Calculated properties

N$_6$Nb$_4$VZr (No. 156)
functional: PET-OMat-S (machine-learned potential)
volume of the conventional unit cell (12 atoms): 130.8 Å³

wurtzite InP (P63mc)
functional: PET-OMat-S (machine-learned potential)
volume of the conventional unit cell: 105.8 Å³
number of atoms in the cell: 4

BaBi$_2$Cu$_2$ (No. 129)
functional: HSE
volume of the conventional unit cell (Z = 2): 258.4 Å³

rock salt zinc sulphide
functional: r²SCAN
volume of the conventional unit cell (Z = 4): 129.7 Å³

SnSi11 (C2)
functional: GGA-PBE
volume of the conventional unit cell: 517.4 Å³
number of atoms in the cell: 24

CdHgTeSe (R3m)
functional: Stillinger-Weber (force field)
volume of the conventional unit cell (hexagonal axes): 370.7 Å³
number of atoms in the cell: 12
volume per atom: 30.89 Å³

LaRuSn (No. 62)
functional: r²SCAN
volume of the conventional unit cell: 280.1 Å³
number of formula units Z: 4

CoNi$_2$PtSi$_4$ (No. 6)
functional: GGA-PBEsol
volume of the conventional unit cell: 100.5 Å³
number of atoms in the cell: 8
volume per atom: 12.56 Å³

TiV2C2 (Immm)
functional: GGA-PBEsol
volume of the conventional unit cell (Z = 2): 108.3 Å³

AlF$_6$K$_2$Rb (No. 14)
functional: r²SCAN
volume of the conventional unit cell: 327.0 Å³
number of atoms in the cell: 20
volume per atom: 16.35 Å³

BaO$_3$Ta (No. 221)
functional: GGA-PBEsol
volume of the conventional unit cell: 67.57 Å³
number of formula units Z: 1

K2LiAlH6 (Fm-3m)
functional: r2SCAN+rVV10
volume of the conventional unit cell (Z = 4): 463.2 Å³

Mo$_2$Ta (No. 63)
functional: PET-OMAD-S (machine-learned potential)
volume of the conventional unit cell: 192.0 Å³
number of formula units Z: 4

KMnCrF6 (P-31c)
functional: r2SCAN+U
volume of the conventional unit cell (Z = 2): 284.9 Å³

NNaO$_4$Rb$_2$ (No. 11)
functional: r²SCAN
volume of the conventional unit cell: 237.8 Å³
number of formula units Z: 2

IrLiSiZr (No. 216)
functional: PET-OMat-S (machine-learned potential)
volume of the conventional unit cell: 239.0 Å³
number of atoms in the cell: 16